DFT results

With r2SCAN+rVV10, we obtain for Rb4NaNp3S8 (R-3m) a principal EFG component Vzz at the Na site of 0.36 ×10²¹ V/m², a modulus of the sodium nuclear quadrupole coupling e²Qq/h of 0.902 MHz and a maximum sodium nuclear quadrupole resonance (NQR) frequency of 0.454 MHz. Calculations on SrCuF4 (No. 36) with r2SCAN+U yield a principal EFG component Vzz at the Sr site of 7.38 ×10²¹ V/m², a (Vxx − Vyy)/Vzz at the Sr site of 0.24, a modulus of the strontium nuclear quadrupole coupling e²Qq/h of 54.4 MHz, a maximum strontium nuclear quadrupole resonance (NQR) frequency of 9.03 MHz, a principal EFG component Vzz at the Cu site of -23.3 ×10²¹ V/m² and a (Vxx − Vyy)/Vzz at the Cu site of 0.91. With r2SCAN meta-GGA, we obtain for Sc2FeNiGa4 (No. 38) a principal EFG component Vzz at the Fe site of 4.03 ×10²¹ V/m², a (Vxx − Vyy)/Vzz at the Fe site of 0.12, a principal EFG component Vzz at the Ni site of 3.44 ×10²¹ V/m², a (Vxx − Vyy)/Vzz at the Ni site of 0.37, a modulus of the nickel nuclear quadrupole coupling e²Qq/h of 13.5 MHz and a maximum nickel nuclear quadrupole resonance (NQR) frequency of 6.88 MHz. With r2SCAN meta-GGA, we obtain for Y3Ni2Ge2 (No. 71) a principal EFG component Vzz at the Ni site of -3.65 ×10²¹ V/m², a (Vxx − Vyy)/Vzz at the Ni site of 0.16, a modulus of the nickel nuclear quadrupole coupling e²Qq/h of 14.3 MHz, a maximum nickel nuclear quadrupole resonance (NQR) frequency of 7.17 MHz, a principal EFG component Vzz at the Ge site of 3.53 ×10²¹ V/m² and a (Vxx − Vyy)/Vzz at the Ge site of 0.64. Calculations on Mn2Pd5Pt (No. 55) with r2SCAN meta-GGA yield a principal EFG component Vzz at the Mn site of 0.32 ×10²¹ V/m², a (Vxx − Vyy)/Vzz at the Mn site of 0.15, a modulus of the manganese nuclear quadrupole coupling e²Qq/h of 2.56 MHz and a maximum manganese nuclear quadrupole resonance (NQR) frequency of 0.766 MHz. With r2SCAN+rVV10, we obtain for Bi3SbTe6 (P21/m) a principal EFG component Vzz at the Sb site of -12.7 ×10²¹ V/m², a (Vxx − Vyy)/Vzz at the Sb site of 0.15, a modulus of the antimony nuclear quadrupole coupling e²Qq/h of 167 MHz and a maximum antimony nuclear quadrupole resonance (NQR) frequency of 49.9 MHz. With r2SCAN meta-GGA, we obtain for Cs3Ag2PdF9 (No. 164) a principal EFG component Vzz at the Ag site of 0.57 ×10²¹ V/m² and a (Vxx − Vyy)/Vzz at the Ag site of 0.00. With r2SCAN meta-GGA, we obtain for Pd6Au5Ga (No. 71) a principal EFG component Vzz at the Ga site of 1.67 ×10²¹ V/m², a (Vxx − Vyy)/Vzz at the Ga site of 0.25, a modulus of the gallium nuclear quadrupole coupling e²Qq/h of 6.92 MHz and a maximum gallium nuclear quadrupole resonance (NQR) frequency of 3.50 MHz. With r2SCAN meta-GGA, we obtain for Gd2IrAl4Ge2 (No. 139) a principal EFG component Vzz at the Gd site of 1.44 ×10²¹ V/m², a (Vxx − Vyy)/Vzz at the Gd site of 0.31, a modulus of the gadolinium nuclear quadrupole coupling e²Qq/h of 44.3 MHz, a maximum gadolinium nuclear quadrupole resonance (NQR) frequency of 22.5 MHz, a principal EFG component Vzz at the Al site of 4.45 ×10²¹ V/m² and a (Vxx − Vyy)/Vzz at the Al site of 0.90. Calculations on C12H10CoN2O6 (No. 15) with r2SCAN+rVV10 yield a principal EFG component Vzz at the N site of -7.14 ×10²¹ V/m², a (Vxx − Vyy)/Vzz at the N site of 0.08, a modulus of the nitrogen nuclear quadrupole coupling e²Qq/h of 3.53 MHz, a maximum nitrogen nuclear quadrupole resonance (NQR) frequency of 2.72 MHz, a principal EFG component Vzz at the Co site of 11.0 ×10²¹ V/m² and a (Vxx − Vyy)/Vzz at the Co site of 0.64. With r2SCAN meta-GGA, we obtain for IrCu2Zn2 (No. 15) a principal EFG component Vzz at the Cu site of 2.67 ×10²¹ V/m², a (Vxx − Vyy)/Vzz at the Cu site of 0.79, a modulus of the copper nuclear quadrupole coupling e²Qq/h of 14.2 MHz, a maximum copper nuclear quadrupole resonance (NQR) frequency of 7.81 MHz, a principal EFG component Vzz at the Zn site of -4.86 ×10²¹ V/m² and a (Vxx − Vyy)/Vzz at the Zn site of 0.95. With r2SCAN meta-GGA, we obtain for ScMg4Pd5 (No. 123) a principal EFG component Vzz at the Sc site of 1.22 ×10²¹ V/m², a (Vxx − Vyy)/Vzz at the Sc site of 0.00, a modulus of the scandium nuclear quadrupole coupling e²Qq/h of 6.48 MHz and a maximum scandium nuclear quadrupole resonance (NQR) frequency of 1.39 MHz. Calculations on Ni5PdSbTe2 (No. 107) with r2SCAN meta-GGA yield a principal EFG component Vzz at the Pd site of -4.82 ×10²¹ V/m², a (Vxx − Vyy)/Vzz at the Pd site of 0.00, a modulus of the palladium nuclear quadrupole coupling e²Qq/h of 76.9 MHz, a maximum palladium nuclear quadrupole resonance (NQR) frequency of 23.1 MHz, a principal EFG component Vzz at the Sb site of -3.75 ×10²¹ V/m² and a (Vxx − Vyy)/Vzz at the Sb site of 0.00. With r2SCAN meta-GGA, we obtain for Fr2MgSn (No. 63) a principal EFG component Vzz at the Fr site of -11.6 ×10²¹ V/m², a (Vxx − Vyy)/Vzz at the Fr site of 0.19, a principal EFG component Vzz at the Mg site of -4.03 ×10²¹ V/m², a (Vxx − Vyy)/Vzz at the Mg site of 0.14, a modulus of the magnesium nuclear quadrupole coupling e²Qq/h of 19.4 MHz and a maximum magnesium nuclear quadrupole resonance (NQR) frequency of 5.79 MHz. Calculations on Rh5Pt4Zn (No. 47) with r2SCAN meta-GGA yield a principal EFG component Vzz at the Zn site of 3.40 ×10²¹ V/m², a (Vxx − Vyy)/Vzz at the Zn site of 0.22, a modulus of the zinc nuclear quadrupole coupling e²Qq/h of 10.0 MHz and a maximum zinc nuclear quadrupole resonance (NQR) frequency of 2.98 MHz. Calculations on FeInVF6 (No. 5) with r2SCAN+U yield a principal EFG component Vzz at the Fe site of 17.7 ×10²¹ V/m², a (Vxx − Vyy)/Vzz at the Fe site of 0.19, a principal EFG component Vzz at the In site of -2.07 ×10²¹ V/m², a (Vxx − Vyy)/Vzz at the In site of 0.11, a modulus of the indium nuclear quadrupole coupling e²Qq/h of 38.7 MHz and a maximum indium nuclear quadrupole resonance (NQR) frequency of 6.44 MHz. Calculations on K2AcSbTe4 (No. 10) with r2SCAN+rVV10 yield a principal EFG component Vzz at the Ac site of 7.85 ×10²¹ V/m², a (Vxx − Vyy)/Vzz at the Ac site of 0.76, a principal EFG component Vzz at the Sb site of -2.52 ×10²¹ V/m², a (Vxx − Vyy)/Vzz at the Sb site of 0.73, a modulus of the antimony nuclear quadrupole coupling e²Qq/h of 33.1 MHz and a maximum antimony nuclear quadrupole resonance (NQR) frequency of 9.16 MHz. Calculations on Na2PdP2O7 (C2/c) with r2SCAN meta-GGA yield a principal EFG component Vzz at the Na site of -1.01 ×10²¹ V/m², a (Vxx − Vyy)/Vzz at the Na site of 0.94, a modulus of the sodium nuclear quadrupole coupling e²Qq/h of 2.54 MHz, a maximum sodium nuclear quadrupole resonance (NQR) frequency of 1.45 MHz, a principal EFG component Vzz at the P site of 5.11 ×10²¹ V/m² and a (Vxx − Vyy)/Vzz at the P site of 0.64. Calculations on Y6PtTe3Se2 (C2/m) with r2SCAN+rVV10 yield a principal EFG component Vzz at the Se site of -0.73 ×10²¹ V/m² and a (Vxx − Vyy)/Vzz at the Se site of 0.50. With r2SCAN+rVV10, we obtain for KTmSnCl6 (No. 149) a principal EFG component Vzz at the K site of 0.23 ×10²¹ V/m², a (Vxx − Vyy)/Vzz at the K site of 0.00, a modulus of the potassium nuclear quadrupole coupling e²Qq/h of 0.340 MHz, a maximum potassium nuclear quadrupole resonance (NQR) frequency of 0.170 MHz, a principal EFG component Vzz at the Sn site of 2.03 ×10²¹ V/m² and a (Vxx − Vyy)/Vzz at the Sn site of 0.00. Calculations on EuUTe4 (No. 44) with r2SCAN+rVV10 yield a principal EFG component Vzz at the Eu site of 1.71 ×10²¹ V/m², a (Vxx − Vyy)/Vzz at the Eu site of 0.84, a modulus of the europium nuclear quadrupole coupling e²Qq/h of 37.3 MHz and a maximum europium nuclear quadrupole resonance (NQR) frequency of 10.1 MHz. Calculations on Sr2Cu6Al3 (No. 167) with r2SCAN meta-GGA yield a principal EFG component Vzz at the Sr site of 3.53 ×10²¹ V/m², a (Vxx − Vyy)/Vzz at the Sr site of 0.00, a modulus of the strontium nuclear quadrupole coupling e²Qq/h of 26.0 MHz, a maximum strontium nuclear quadrupole resonance (NQR) frequency of 4.34 MHz, a principal EFG component Vzz at the Cu site of 4.13 ×10²¹ V/m² and a (Vxx − Vyy)/Vzz at the Cu site of 0.60. With r2SCAN meta-GGA, we obtain for La2Pd2SiP (No. 187) a principal EFG component Vzz at the La site of -4.45 ×10²¹ V/m², a (Vxx − Vyy)/Vzz at the La site of 0.00, a modulus of the lanthanum nuclear quadrupole coupling e²Qq/h of 22.2 MHz, a maximum lanthanum nuclear quadrupole resonance (NQR) frequency of 4.75 MHz, a principal EFG component Vzz at the Si site of -1.25 ×10²¹ V/m² and a (Vxx − Vyy)/Vzz at the Si site of 0.00. Calculations on Mg3Ag4Ga (No. 71) with r2SCAN meta-GGA yield a principal EFG component Vzz at the Ga site of -0.53 ×10²¹ V/m², a (Vxx − Vyy)/Vzz at the Ga site of 0.23, a modulus of the gallium nuclear quadrupole coupling e²Qq/h of 2.20 MHz and a maximum gallium nuclear quadrupole resonance (NQR) frequency of 1.11 MHz.